compound	system	method	remark	DFT-r2SCAN reaction barrier for H2 dissociation starting from the free molecule and clean surface [eV]
tetrataenite (FeNi)	(101) surface	DFT-r2SCAN	on (101), with the saddle 0.10 eV below the gas	0